{"compound": "LaY₃O₆", "space_group": "C2", "method": "DFT-r2SCAN", "powder SHG coefficient [pm/V]": 0.36, "maximum second-order NLO coefficient d for co-polarized fundamental and SH waves [pm/V]": 0.62, "Miller's delta [pm/V]": 0.016}
{"compound": "SrAs2O4", "space_group": "C2", "method": "DFT-r2SCAN", "powder SHG coefficient [pm/V]": 0.46, "maximum second-order NLO coefficient d for co-polarized fundamental and SH waves [pm/V]": 1.04, "Miller's delta [pm/V]": 0.045}
{"compound": "SiAs4Se8", "space_group": "F-43m", "method": "DFT-r2SCAN", "powder SHG coefficient [pm/V]": 20.3, "maximum second-order NLO coefficient d for co-polarized fundamental and SH waves [pm/V]": 27.8, "refractive index (RI)": 3.61, "Miller's delta [pm/V]": 0.012}
{"compound": "NaCu₃Te₂", "space_group": "R-3m", "method": "DFT-r2SCAN", "powder SHG coefficient [pm/V]": 0.00, "maximum second-order NLO coefficient d for co-polarized fundamental and SH waves [pm/V]": 0.00}
{"compound": "Ga₃AsS₃", "space_group": "Cm", "method": "DFT-r2SCAN", "powder SHG coefficient [pm/V]": 21.2, "maximum second-order NLO coefficient d for co-polarized fundamental and SH waves [pm/V]": 39.5, "Miller's delta [pm/V]": 0.124}
{"compound": "Ca₄As₂S", "space_group": "I-42d", "method": "DFT-r2SCAN", "powder SHG coefficient [pm/V]": 3.31, "maximum second-order NLO coefficient d for co-polarized fundamental and SH waves [pm/V]": 4.52, "Miller's delta [pm/V]": 0.014}
{"compound": "MgZnS₂", "space_group": "R3m", "method": "DFT-r2SCAN", "powder SHG coefficient [pm/V]": 4.39, "maximum second-order NLO coefficient d for co-polarized fundamental and SH waves [pm/V]": 6.54, "Miller's delta [pm/V]": 0.098}
{"compound": "CsAsF4", "space_group": "P21", "method": "DFT-r2SCAN", "powder SHG coefficient [pm/V]": 0.29, "maximum second-order NLO coefficient d for co-polarized fundamental and SH waves [pm/V]": 0.49, "Miller's delta [pm/V]": 0.186}
{"compound": "ZnO", "space_group": "P6₃mc", "method": "DFT-r2SCAN", "powder SHG coefficient [pm/V]": 12.2, "maximum second-order NLO coefficient d for co-polarized fundamental and SH waves [pm/V]": 24.0, "Miller's delta [pm/V]": 0.299}